At the HSE06 level, a H interstitial (H_i) in Ag2CdSiTeSe3 [Cm, No. 8] shows a transition level above valence band (+1/-1) of 0.92 eV and a transition level below conduction band (+1/-1) of 0.29 eV.

According to r²SCAN+rVV10, Ga4TeSe3 [P63mc, No. 186] has a hole mass (in the ab plane) of 1.0 m_e and a hole mass (along c) of 0.17 m_e.

At the HSE06 level, a-SiO2-SrO-Al2O3-TiO2 (38.7 mol% SrO, 10.5 mol% Al2O3 and 9.9 mol% TiO2, balance SiO2) (remark: a learned potential made the glass) shows a theoretical gap with tail states of 5.126 eV.

According to HISS, HfMo intermetallic [Fd-3m, No. 227] has a theoretical band gap of 0.00 eV.

At the r2SCAN level, a (110)-oriented surface of Sr6Mg23 intermetallic [Fm-3m, No. 225] (2 Sr termination above half a plane of Mg and 2 Mg) shows a tensile surface stress averaged over directions of 0.3 N/m.

According to HSE06, an atomically thin sheet of manganese chromium oxide (MnCr2O8) [P-3, No. 147] (2 ML) has a net moment of 0.27 μB per atom.

At the HSE06 level, the In4P3As(11-20) surface [R3m, No. 160] (6.3 Å thick film) shows a surface electron affinity of 4.34 eV.

According to r2SCAN, tetragonal Nd2MoO6 [I41/acd, No. 142] has a bulk over shear modulus of 2.21, a longitudinal sound speed of 5.41 km/s, a transverse sound speed of 2.88 km/s, a mean sound speed of 3.21 km/s, a Debye temperature of 394 K and a minimum lattice thermal conductivity of 1.1 W/(m K).

According to r2SCAN, Ta2Be17 intermetallic [R-3m, No. 166] has an elastic constant (C11) of 374 GPa, an elastic constant (C12) of 44.9 GPa, an elastic constant (C13) of 27.1 GPa, an elastic constant (C33) of 391 GPa, an elastic constant (C44) of 166 GPa and an elastic constant (C14) of -9.7 GPa.

At the r²SCAN0 level, AsI3 [R-3, No. 148] shows a theoretical least direct gap of 3.98 eV.

At the r²SCAN and r²SCAN+rVV10 level, molybdenum telluride (MoTe2) [P-6m2, No. 187] shows a highest polar longitudinal frequency of 293 cm-1.

At the r2SCAN level, CuSiAsS [R3m, No. 160] shows an electron density of states mass of 0.91 m_e, an effective density of conduction states at 300 K of 2.2e+19 per cm³, a distance to the next conduction band of 0.72 eV, a hole mass of 0.58 m_e, a hole density of states mass of 1.4 m_e and an effective density of valence states at 300 K of 4.1e+19 per cm³.

According to HSE06, the N-Na pair (N_O–Na_i) in alpha-quartz SiO2 [P3221, No. 154] has a net spin moment (charge +1) of 1 μB and a net spin moment (charge 0) of 0 μB.

At the HSE06 level, a beryllium divacancy (V_Be–V_Be) in wurtzite BeO (remark: v_Be–v_Be(+2) can rearrange into a lower defect; v_Be–v_Be can rearrange into a lower defect) shows a binding energy (positive if they attract) (Fermi level at the valence band's top) of -0.27 eV.

According to r²SCAN+rVV10, potassium strontium cerium selenide (K2SrCeSe4) [P2/m, No. 10] has an isochoric specific heat at 298 K of 0.311 J/(g K).

At the PBEsol level, Hf4RhGa intermetallic [P4/mmm, No. 123] shows a lowest optical phonon at the zone centre (negative if imaginary) of 64.60 cm⁻¹, a resistivity from phonons at 300 K (in the basal plane) of 21.07 μΩ cm, a resistivity from phonons at 300 K (along c) of 53.54 μΩ cm, an electron-phonon coupling constant λ of 0.373 and an electrons' mean free path at 300 K of 5.692 nm.

According to PBEsol, BaFeTeO6 [P312] has a bulk modulus of 102 GPa.

According to r2SCAN, yttrium copper selenide (Y4CuSe3) [I4/mmm, No. 139] has a states at the Fermi level of 0.70 per eV per atom.

At the r²SCAN+rVV10 level, amorphous Ge16Sb13Se71 (remark: a learned potential made the glass) shows a mean Born charge (Ge) of 2.49 e, a mean Born charge (Sb) of 2.77 e and a mean Born charge (Se) of -1.06 e.

According to r2SCAN, SrRhSn5 [P4/mmm] has a plasma frequency of 3.88 eV, a rms Fermi velocity of 7.32 ×10⁵ m/s, a resistivity times mean free path of 25.6 ×10⁻¹⁶ Ω m², a lowest plasma frequency of 3.59 eV, a highest plasma frequency of 4.01 eV and a resistivity times mean free path along best axis of 24.5 ×10⁻¹⁶ Ω m².

At the r2SCAN level, barium tin niobium oxide (BaSnNb2O8) [C2/m, No. 12] shows a bulk over shear modulus of 1.70, a longitudinal sound speed of 4.07 km/s, a transverse sound speed of 2.34 km/s, a mean sound speed of 2.60 km/s, a Debye temperature of 299 K and a minimum lattice thermal conductivity of 0.73 W/(m K).

At the r2SCAN level, RaSeF6 [R-3m, No. 166] shows a theoretical least direct gap with spin-orbit coupling of 4.53 eV.

At the MS2 level, W5Fe [P4/mmm] shows a density of states within about 0.2 eV of the Fermi level of 0.497 states/eV per atom, a spin polarisation near the Fermi level of -1.42 % and a largest spin moment on one atom of 1.869 μB.

At the r²SCAN+U level, NiCO4 [P21] shows an electrons per atom (filled shells, Ni 3d) of 8.2, a band centre from the valence band top (filled shells, Ni 3d) of -2.83 eV, an electrons per atom (filled shells, C 2p) of 1.4, a band centre from the valence band top (filled shells, C 2p) of -6.44 eV, an electrons per atom (filled shells, O 2p) of 4.6 and a band centre from the valence band top (filled shells, O 2p) of -3.99 eV.

At the MACE-MPA-0 (machine-learned potential) level, ReMoPSb3 [Cm, No. 8] shows a volume of 19.3 Å³ per atom.

According to PET-OMat-S (machine-learned potential), Ba2H2Br3Cl [Pm, No. 6] has a bulk modulus of 25 GPa.

At the r2SCAN level, cesium telluride (Cs2Te3) [Cmc21, No. 36] shows a hole mass (harmonic mean over directions) of 1.253 m_e.

At the HSE06 level, calcium gallium titanium nitride (CaGaTiN3) [Cc, No. 9] shows a theoretical least direct gap of 4.15 eV, a theoretical band gap with spin-orbit coupling of 4.04 eV, a density of 4.11 g/cm³ and an energy above competing phases of 51 meV/atom.

According to r2SCAN, BaPt2B [Ima2] has a nearest neighbours (Pt–B) of 2.02 Å and a nearest neighbours (Ba–Pt) of 3.36 Å.

At the SevenNet-0+D3(BJ) (machine-learned potential) level, AcScTeO6 [P312] shows a volume of 14.9 Å³ per atom.

At the r²SCAN+U level, sodium barium neptunium fluoride (Na2BaNpF8) [I-4m2, No. 119] shows a mean Bader charge (Na) of 0.92 e, a mean Bader charge (Ba) of 1.71 e, a mean Bader charge (Np) of 2.83 e and a mean Bader charge (F) of -0.80 e.

According to r2SCAN, a (0001)-oriented surface of scandium manganese germanide (ScMn6Ge6) [P6/mmm, No. 191] (half a plane of Ge termination above Ge) has an outer atoms move out from slab middle (Ge) of 0.07 Å.